Calculated properties

Q: What does DFT (r2SCAN) give for Mg<sub>3</sub>Pd<sub>2</sub>AuGa<sub>3</sub> (space group P-62m)?
A: The computed E<sub>gap</sub> with SO coupling is 0.00 eV.

Q: What does DFT (r2SCAN) give for TlV<sub>5</sub>S<sub>8</sub> (space group Cm)?
A: The c<sub>V</sub>(298 K) is 0.435 kJ/(kg K).

Q: What does DFT (r2SCAN) give for Ba<sub>3</sub>Mg<sub>7</sub>Zn<sub>2</sub> (space group R-3m)?
A: The NN Mg–Zn separation is 2.79 Å, the NN Mg–Mg separation is 3.22 Å, the NN Ba–Mg separation is 3.74 Å and the NN Ba–Zn separation is 3.82 Å.

Task: estimate the DFT (r2SCAN) result for Ti<sub>3</sub>Zn<sub>2</sub>Al<sub>2</sub> (space group Immm).
Answer: resistivity–mean free path product along the worst axis 30.7 ×10⁻¹⁶ Ω m²

Task: estimate the PET-OMAD-S (machine-learned potential) result for Mg<sub>2</sub>HfO<sub>4</sub> (space group C2/m).
Answer: incompressibility 137 GPa

Q: What does DFT (r2SCAN) give for Ga<sub>2</sub>Sn (space group I4/mmm)?
A: The number of 4s electrons per gallium atom in filled states is 1.3, the occupied Ga 4s band centre relative to E<sub>F</sub> is -5.12 eV, the number of 4p electrons per gallium atom in filled states is 1.8, the occupied Ga 4p band centre relative to E<sub>F</sub> is -4.33 eV, the number of 5s electrons per tin atom in filled states is 1.5 and the occupied Sn 5s band centre relative to E<sub>F</sub> is -6.42 eV.

Task: estimate the DFT (r2SCAN) result for AgCuAl<sub>2</sub>S<sub>4</sub> (space group I-4).
Answer: V/N 20 Å³ per atom

Task: estimate the r2SCAN with HSE06 band edges result for GaSb(001) covered by RhIn (remark: this method failed its lab check).
Answer: electron Schottky barrier 0.39 eV and hole Schottky barrier 0.14 eV

Q: What does DFT-PBEsol give for MnReIr<sub>10</sub> (space group C2/m) (remark: doubtful: it relaxed to a cell whose proportions differ from the given one's by over 8%)?
A: The DOS within ~0.4 eV of E<sub>F</sub> is 0.838 states/eV per atom, the spin polarisation in the vicinity of the Fermi level is 12.85 %, the max. Γ phonon freq. (computed cell) is 230.9 cm^-1, the maximum site-projected spin moment is 2.371 Bohr magnetons and the alloy formation enthalpy from the Cmmm parent compounds MnIr<sub>5</sub> and ReIr<sub>5</sub> is -2.594 meV atom⁻¹.

Task: estimate the DFT (r2SCAN) result for indium impurity on the Si site at a graded Si(110)/SiO<sub>2</sub> interface (0.8·10¹⁴ at./cm²) (remark: an idealized interface; this method failed its lab check).
Answer: energy change on moving the impurity from bulk silicon to the interface -0.41 eV

Task: estimate the r2SCAN shifted to the HSE06 gap result for Mg<sub>2</sub>PSe (space group R3m).
Answer: computed absorption edge offset above E<sub>g</sub> 1.25 eV, energy at which direct absorption first reaches 10 per micrometre 3.35 eV, direct-transition absorption coefficient α(589 nm) 0.48 per μm and ideal solar cell efficiency for a 0.5 μm thick absorber with direct absorption only 8.5 %

Task: estimate the DFT (r2SCAN) result for Ni<sub>7</sub>Al<sub>6</sub>Si<sub>2</sub> (space group R-3m).
Answer: modulus of rigidity (G) 68 GPa and modulus of elasticity in tension 180 GPa

Q: What does hybrid DFT (HSE06) give for MgCdSn<sub>2</sub>P<sub>4</sub> (space group I-4)?
A: The computed E<sub>gap</sub> is 1.7 eV.

Q: What does DFT (r2SCAN) give for Ca2MnTeO6 (space group Fm-3m) (remark: not the ground state; doubtful)?
A: The hole conductivity effective mass (directional harmonic mean) is 0.774 m_e.

Q: What does DFT-PBEsol give for ScZrRh<sub>2</sub> (space group P4/mmm)?
A: The V/N is 17 Å³ per atom.

Task: estimate the r2SCAN + SOC result for Fe<sub>8</sub>Si (space group I4/mmm).
Answer: spin-only magnetisation 2.29 T

Task: estimate the r2SCAN + SOC result for Li<sub>5</sub>VO(PO<sub>4</sub>)<sub>2</sub> (space group Ibam).
Answer: V orbital moment for magnetization along the c axis -0.034 Bohr magnetons and orbital magnetic moment of vanadium with spins along the b axis -0.025 Bohr magnetons

Task: estimate the DFT (r2SCAN) result for Li<sub>3</sub>Eu<sub>2</sub>NbN<sub>4</sub> (space group C2/c).
Answer: avg. Bader charge (Li) 0.86 e, avg. Bader charge (Eu) 1.40 e, avg. Bader charge (Nb) 2.13 e and avg. Bader charge (N) -1.88 e

Q: What does HSEsol give for Sc<sub>2</sub>V<sub>2</sub>O<sub>7</sub> (space group C2/m) (FM)?
A: The computed E<sub>gap</sub> is 1.2 eV.

Q: What does r2SCAN+DMFT at 600 K with a fixed double counting, paramagnetic give for CaMn<sub>3</sub>Al<sub>9</sub> (space group C2/m) (double counting: fixed, kelvin: 600)?
A: The paramagnetic DMFT band gap is 0.0 eV and the largest DMFT instantaneous on-site magnetic moment (z component) is 2.24 Bohr magnetons.

Task: estimate the DFT (r2SCAN) result for InGa<sub>2</sub>AlP<sub>4</sub> (space group C2/m).
Answer: min. optical phonon freq. at Γ (imag. as negative) 53.88 cm^-1

Q: What does DFT (r2SCAN) give for YPdAl4 (space group Cmcm)?
A: The avg. Bader charge (Y) is 1.54 e, the avg. Bader charge (Pd) is -3.67 e and the avg. Bader charge (Al) is 0.53 e.

Task: estimate the r2SCAN + SOC result for K<sub>2</sub>CaVCl<sub>6</sub> (space group Fm-3m).
Answer: V orbital moment for magnetization along the c axis -0.024 Bohr magnetons and vanadium orbital moment m<sub>orb</sub> for S ∥ a -0.024 Bohr magnetons

Task: estimate the DFT (r2SCAN) result for LaIrSiN (space group P4/nmm).
Answer: density 9.35 g cm⁻³, decomposition energy ΔE<sub>d</sub> (compound minus competing phases) -86 meV atom⁻¹, atomisation energy per atom 6.54 eV atom⁻¹ and total density of states (TDOS) at E<sub>F</sub> 0.26 per eV per atom